## Zr5NiSb3 [P6_3/mcm, hexagonal], Ni and Sb on each other's sites, charge: 0
r2SCAN results
energy cost of swapping two nearby atoms: 1.64 eV